## monolayer MoO3 stacked on monolayer phosphorene
r2SCAN+rVV10 results
remark: unreliable, as it has next to no gap
binding energy: 14.5 meV/Å²
spacing: 3.01 Å

## GeS on InSe
r2SCAN+rVV10 results
binding energy: 15.24 meV/Å²
spacing: 3.287 Å
interface dipole: 0.032 eV

## monolayer CF stacked on monolayer HfNCl
r2SCAN+rVV10 results
binding energy: 13.9 meV/Å²
spacing: 2.94 Å

## MgPSe3 on SnS
r2SCAN+rVV10 results
binding energy: 14.50 meV/Å²
spacing: 3.557 Å
interface dipole: -0.075 eV